formula  space group  method  result
wurtzite CdSe  P63mc  PBEsol+D3  unit-cell volume 108.4 Å³; number of formula units Z 2
monoclinic Ga5AlSb6  Cm  PBE+D3  unit-cell volume 716.9 Å³; number of formula units Z 2; volume per atom 29.87 Å³
rhombohedral Ti2Mo2C3  R-3m  HSE06  unit-cell volume (hexagonal axes, Z = 3) 236.3 Å³; volume per atom 11.25 Å³
CdGaAlS4  I-4  HSEsol  unit-cell volume (Z = 2) 313.5 Å³
A15 Nb3Sn  -  PET-OMat-S (machine-learned potential)  unit-cell volume (Z = 2) 151.4 Å³
trigonal SnSi3  P-3m1  HSE06  unit-cell volume 187.3 Å³; number of formula units Z 2; volume per atom 23.41 Å³
monoclinic AlAsS3  C2/m  r2SCAN+rVV10  unit-cell volume 433.8 Å³; number of atoms in the cell 20; volume per atom 21.69 Å³
tetragonal Sr3Ru2S7  I4/mmm  MACE-MPA-0 (machine-learned potential)  unit-cell volume (Z = 2) 521.6 Å³
L12 Fe3Ga  -  PBEsol  unit-cell volume (Z = 1) 47.36 Å³
cubic LiFeO2  Fd-3m  HSE06  unit-cell volume (64 atoms) 579.8 Å³
Tl3AsTe3  R3m  r2SCAN  unit-cell volume (hexagonal axes) 738.8 Å³; number of atoms in the cell 21
orthorhombic SrMg2O3  Immm  LDA  unit-cell volume (Z = 2) 140.2 Å³